Simulation summary

Sn2Y (#63), -1.2% biaxial strain in the (001) plane by DFT (r2SCAN) => longest distance from Y to its first shell of neighbours 3.428 Å, strain normal to the (001) plane 0.835 %